First-principles data

Compound, Symmetry, Method, E_form [eV atom⁻¹]
Pd5Te3, Pmmn, r2SCAN+rVV10, -0.3
C13H18ClNO2S, P-1, r2SCAN+rVV10, -0.2